Compound; Symmetry; System; Method; Remark; Result
Br6Mn15O20; Fm-3m, #225; -; r2SCAN+U; without LO-TO splitting; highest zone-center phonon 689 cm⁻¹
Fe2CrCSn; P4/mmm; +3% uniaxial strain along [001]; hybrid DFT (HSE06); doubtful; lowest optical phonon at the zone centre (negative if imaginary) 109.4 cm⁻¹
Sr2Zn3Sn; Fmmm; -; DFT (r2SCAN); -; "plasma frequency 2.90 eV; rms Fermi velocity 4.10 ×10⁵ m/s; resistivity times mean free path 26.3 ×10⁻¹⁶ Ω m²; lowest plasma frequency 2.13 eV; highest plasma frequency 3.28 eV; resistivity times mean free path along best axis 20.5 ×10⁻¹⁶ Ω m²"
Cd(CH4N2S)2(SCN)2·2H2O; P-1, #2; holes; HSE06 + SOC; The holes are so heavy that they may hop rather than move in bands, which the calculation assumes; "Seebeck coefficient at 300 K (doping 1e+18 per cm³) 696 μV/K; Seebeck coefficient at 300 K (doping 1e+19 per cm³) 498 μV/K; Seebeck coefficient at 300 K (doping 1e+20 per cm³) 300 μV/K; Seebeck coefficient at 300 K (doping 1e+21 per cm³) 103 μV/K"